Simulation summary

Q: What does r²SCAN give for SrCa2S3 in Immm (at 300 K)?
A: The frequency below which heat is carried in 100 nm grains (50%) is 106 cm-1 and the frequency below which heat is carried in 100 nm grains (90%) is 190 cm-1.

Q: What does HSE06 give for Ga on Mg's site next to interstitial H in MgO in Fm-3m?
A: The binding energy (positive if they attract) (Ga_Mg(+1) + H_i(+1) → Ga_Mg–H_i(+2)) is -0.34 eV, the binding energy (positive if they attract) (Ga_Mg(+1) + H_i(-1) → Ga_Mg–H_i(0)) is 1.12 eV and the binding energy (positive if they attract) (Ga_Mg(-1) + H_i(-1) → Ga_Mg–H_i(-2)) is 0.03 eV.

Task: estimate the r²SCAN result for Ti_i diffusion in zinc-blende BAs (q=+1, unpaired electrons: 3) (remark: If the spin changes on the way, to 1 unpaired electrons, the barrier in r2SCAN could be as low as 2.75 eV; If the spin changes on the way, to 1 unpaired electrons, the barrier in HSE06 could be as low as 2.76 eV; this method missed its lab check).
Answer: migration barrier (in all three dimensions) 3.35 eV

Task: estimate the r²SCAN result for Ta2Ni3Pd4 in #12.
Answer: plasma frequency 3.25 eV, rms Fermi velocity 3.21 ×10⁵ m/s, resistivity times mean free path 15.8 ×10⁻¹⁶ Ω m², lowest plasma frequency 2.78 eV, highest plasma frequency 3.66 eV and resistivity times mean free path along best axis 12.7 ×10⁻¹⁶ Ω m²

Q: What does r²SCAN give for Sr2AuGa in #11?
A: The elastic constant (C44) is 12.8 GPa, the elastic constant (C55) is 14.6 GPa, the elastic constant (C66) is 13.9 GPa, the elastic constant (C15) is 2.1 GPa, the elastic constant (C25) is -2.0 GPa and the elastic constant (C35) is -4.4 GPa.

Task: estimate the r2SCAN+rVV10 result for MnIn2AlSe6 in #15.
Answer: field gradient Vzz (Mn) -0.73 ×10²¹ V/m², field gradient's asymmetry (Mn) 0.75, quadrupole coupling size (Mn) 5.82 MHz, highest NQR line (Mn) 1.61 MHz, field gradient Vzz (In) 6.67 ×10²¹ V/m² and field gradient's asymmetry (In) 0.85

Q: What does r²SCAN give for HfNb4S8 in P63/mmc?
A: The mean Bader basin volume (Hf) is 12.5 Å³, the mean Bader basin volume (Nb) is 13.4 Å³ and the mean Bader basin volume (S) is 22.7 Å³.

Q: What does HSE06 give for TlIrO3 in #148?
A: The sizes of the largest moments within atomic spheres (Ir) is 0.63 μB.

Task: estimate the r2SCAN+rVV10 result for CsKPdCl6 in #149.
Answer: distance to the next valence band 0.00 eV

Task: estimate the r²SCAN result for TaNb4Si3 in #140.
Answer: permittivity at 633 nm (ε1) 1.6 and permittivity at 633 nm (ε2) 24

Q: What does r2SCAN shifted to the HSE06 gap give for CoSbSe in #198?
A: The refractive index at long wavelengths is 4.36, the electronic permittivity is 19.0, the refractive index at 589 nm is 5.87, the onset of direct absorption at 1 per μm is 1.36 eV, the calculated onset above band gap is 0.13 eV and the onset of direct absorption at 10 per μm is 1.73 eV.

Task: estimate the HSE06 result for F_i diffusion in zinc-blende AlAs (q=-1).
Answer: migration barrier (in all three dimensions) 1.35 eV

Task: estimate the r2SCAN+rVV10 result for YSbI6 in #5.
Answer: calculated least direct gap with spin-orbit coupling 2.41 eV

Task: estimate the r²SCAN result for ordered Sc3Pd2Al0.5In0.5 in #139.
Answer: lowest optical phonon at the zone centre (negative if imaginary) 40.62 cm⁻¹

Q: What does r²SCAN give for ordered ZnSe0.2S0.8 in #156?
A: The electron Frohlich coupling is 0.510, the electron polaron binding is 20 meV and the electron polaron mass is 0.20 m_e.

Q: What does r2SCAN with HSE06 band edges give for the H_i defect in BaAl2Sb2O7 in #155 (in the growth that favours it most) (remark: further charges may be stable)?
A: The formation energy with Fermi level at valence band top (charge +1) is -1.39 eV, the formation energy with Fermi level at valence band top (charge 0) is 1.82 eV and the formation energy with Fermi level at valence band top (charge -1) is 4.88 eV.

Task: estimate the r²SCAN result for BaP2O6 in P-31m.
Answer: energy of formation -2.5 eV per atom

Q: What does r2SCAN+rVV10 give for Sr2CaPt in Cmcm?
A: The bulk modulus is 24 GPa.

Q: What does HSE06 give for hexagonal HoGaO3 in #185 (remark: 4f levels left out)?
A: The calculated band gap is 4.7 eV.

Q: What does r²SCAN give for Mg4GaSn in #123?
A: The nearest neighbours (Mg–Ga) is 2.81 Å and the nearest neighbours (Mg–Sn) is 2.92 Å.

Q: What does r²SCAN give for Tl2Cu2PuS4 in C2/m?
A: The energy above hull is 0.0 meV/atom, the cohesive energy is 3.92 eV/atom, the density is 7.41 g/cm³ and the formation energy with spin-orbit coupling is -0.891 eV/atom.

Task: estimate the rVV10 result for ordered SnZnSe0.5Te1.5 in #160.
Answer: energy of formation -0.3 eV per atom

Task: estimate the r2SCAN+U result for K2BaPuBr8 in #10.
Answer: nearest neighbours (Pu–Br) 2.75 Å, nearest neighbours (Ba–Br) 3.12 Å and nearest neighbours (K–Br) 3.16 Å

Q: What does r2SCAN shifted to the HSE06 gap give for NaGaNb(PO4)3 in #161?
A: The refractive index at long wavelengths is 1.73, the electronic permittivity is 2.99, the refractive index at 589 nm is 1.77, the birefringence at long wavelengths is 0.007, the birefringence at 589 nm is 0.005 and the Abbe number is 28.